| crystal | space group | system | theory | change in volume [%] |
|---|---|---|---|---|
| Ag2PbSiO4 | I-4, tetragonal | 12 GPa | HSE06 hybrid DFT | -10.23 |